Compound; Space group; Theory; Hole mobility μh (full matrix elements) [cm²/(V s)]
AgAl₃Sb₂Te₂; P4̄m2; full matrix elements in PBEsol, on HSE06's bands; 360